{"formula": "ordered MgZr0.5Ti0.5O3", "sg": "P4/mmm", "xc": "AM05", "unit cell volume [Å³]": 123.0, "number of atoms in the cell": 10}
{"formula": "calcium tetraborate (CaB4O7)", "sg": "P2_1/c", "xc": "MS2", "cell volume V [Å³]": 950.4, "number of formula units Z": 8}
{"formula": "Cs2NaTbCl6", "sg": "Fm-3m", "xc": "r²SCAN", "cell volume (Z = 4) [Å³]": 1244}
{"formula": "BaIn2", "sg": "P6_3/mmc", "xc": "TM", "volume of the conventional unit cell (Z = 2) [Å³]": 188.4}